Formula, Space group, Case, Functional, Remark, Result
CuAl3P2Se2, P-4m2, Mg on Cu's site, HSE06, -, transition level above valence band (+1/0) 1.83 eV; transition level below conduction band (+1/0) 0.08 eV
C₁₂H₁₄N₄O₃, "P1̄, triclinic", -, r²SCAN+rVV10, -, mean Bader basin volume (C) 9.2 Å³; mean Bader basin volume (H) 6.3 Å³; mean Bader basin volume (O) 15.1 Å³; mean Bader basin volume (N) 13.0 Å³
hexagonal La₁₀Si₈O₃(101̄0)/monoclinic ZnV₂O₆(101̄) Schottky contact, -, -, r²SCAN+rVV10 with HSE06 band edges, this method failed a lab check: a barrier's change between two metals on one substrate, electron barrier 0.39 eV; hole barrier 3.20 eV
ordered BaBr₁.₅Cl₀.₅, "P4̄m2, tetragonal", -, r²SCAN+rVV10, -, mean Bader basin volume (Ba) 27.4 Å³; mean Bader basin volume (Br) 39.3 Å³; mean Bader basin volume (Cl) 34.9 Å³
Co₃(P₂O₇)₂, "P2₁/c, monoclinic", -, r²SCAN+U shifted to the HSE06 gap, -, refractive index at long wavelengths 3.28; electronic permittivity 10.8; refractive index at 589 nm 1.78; birefringence at long wavelengths 2.493; birefringence at 589 nm 0.417; onset of direct absorption at 1 per μm 0.33 eV
ordered GeS₀.₅Se₁.₅, "Cm, monoclinic", "(001) in-plane biaxial strain of -3.6%, no out-of-plane cell relaxation", r²SCAN+D3(BJ), -, mean distance to the nearest neighbour 2.289 Å; shortest distance from Ge to its first shell of neighbours 2.227 Å; longest distance from Ge to its first shell of neighbours 2.353 Å
D022 NbPd3, I4/mmm, -1.5% biaxial strain in the (110) plane, PBEsol, -, calculated band gap 0.00 eV
TmNi₄As₂, "P4₂/mnm, tetragonal", -, r²SCAN, -, elastic constant (C11) 226 GPa; elastic constant (C12) 125 GPa; elastic constant (C13) 131 GPa; elastic constant (C33) 268 GPa; elastic constant (C44) 80.5 GPa; elastic constant (C66) 80.3 GPa
Fe₂Co₂NiIrAl₂, "P4̄m2, tetragonal", -, r²SCAN, -, site moments (Fe) 3.19 μB; site moments (Ni) 0.71 μB; site moments (Ir) 0.50 μB; site moments (Al) -0.04 μB
ordered Y₂S₂.₅Te₀.₅, "C2/m, monoclinic", -, PBEsol, -, formation energy -1.92 eV/atom
Pd2PtAl, I4/mcm, -, r²SCAN, -, quadrupole coupling size (Al) 3.80 MHz; highest NQR line (Al) 1.14 MHz
MgFeCrO4, Imma, -, r²SCAN+U, -, electron density of states mass 3.4 m_e; effective density of conduction states at 300 K 1.6e+20 per cm³; distance to the next conduction band of its spin 0.17 eV; distance to the conduction bottom of the other spin 1.93 eV; hole mass 2.0 m_e; hole density of states mass 1.2 m_e
niobium(II) sulfide, "P6̄m2, hexagonal", "+1.5% [11̄00] uniaxial strain, lateral dimensions fixed", PBEsol, -, "density of states within about 0.2 eV of the Fermi level 0.609 states/eV per atom; mean Fermi velocity 5.732 10⁵ m/s; energy relative to the unstrained cell 3.259 meV/atom; uniaxial stress, positive in tension 4.393 GPa"
Ag₃PdF₆, "P2₁/c, monoclinic", -, r²SCAN, -, elastic constant (C44) 10.3 GPa; elastic constant (C55) 7.4 GPa; elastic constant (C66) 11.9 GPa; elastic constant (C15) -3.6 GPa; elastic constant (C25) -4.4 GPa; elastic constant (C35) 4.0 GPa
Zr3C2, R-3m, -, r²SCAN, -, mean Bader charge (Zr) 1.43 e; mean Bader charge (C) -2.15 e
Mn₂CoSn, "Imm2, orthorhombic", -, r²SCAN, -, "electrons per atom (filled shells, Mn 3d) 5.7; band centre from the Fermi level (filled shells, Mn 3d) -3.15 eV; electrons per atom (filled shells, Co 3d) 7.8; band centre from the Fermi level (filled shells, Co 3d) -2.63 eV; electrons per atom (filled shells, Sn 5s) 1.5; band centre from the Fermi level (filled shells, Sn 5s) -8.79 eV"
LuAs₂O₄Cl, "P4/mmm, tetragonal", -, PBEsol+D3, -, calculated smallest direct gap 1.388 eV
C15H12O2S, P-1, -, HSE06, -, calculated least direct gap 3.78 eV; calculated band gap with spin-orbit coupling 3.69 eV
CsRbInBiI6, R3, -, MACE-MPA-0 (machine-learned potential), -, volume 51.5 Å³/atom
AgF, -, "sheet, -1% biaxial strain in its plane", r²SCAN, -, ionization potential 5.91 eV
C14H13N3OS, P-1, -, r²SCAN+rVV10, -, shear modulus 4.4 GPa; Young's modulus 11.9 GPa; Poisson ratio 0.34; density 1.45 g/cm³; hydrostatic bulk modulus 11.4 GPa; universal anisotropy index 6.8
Y₂CTe, "P6₃/mmc, hexagonal", -, r²SCAN, -, mean Bader charge (Y) 1.82 e; mean Bader charge (C) -2.31 e; mean Bader charge (Te) -1.32 e
Tl₂ZrS₃, "P2₁/m, monoclinic", -, r²SCAN + spin-orbit coupling, "The undoped crystal's own electrons and holes change the coefficient by 10 μV/K or more up to 10¹⁸ per cm³ at 900 K, and the second set's often at heavier doping and lower temperature too. Those values hang on the gap, and on giving electrons and holes the same relaxation time. r2SCAN usually makes a gap too narrow. HSE06 gives these bands a gap of 1.31 eV", "undoped conductivity over relaxation time (best conducting, 600 K) 0.00075 ×10¹⁸ per Ω m s; undoped conductivity over relaxation time (best conducting, 900 K) 0.032 ×10¹⁸ per Ω m s; undoped conductivity over relaxation time (second, 600 K) 0.00044 ×10¹⁸ per Ω m s; undoped conductivity over relaxation time (second, 900 K) 0.022 ×10¹⁸ per Ω m s; undoped conductivity over relaxation time (third, 600 K) 0.00014 ×10¹⁸ per Ω m s; undoped conductivity over relaxation time (third, 900 K) 0.0070 ×10¹⁸ per Ω m s"
Cu₂MgAlTe₄, "I4̄2m, tetragonal", -, r²SCAN+rVV10, -, interband ε2 (3 eV) 2.5; interband ε2 (5 eV) 8.9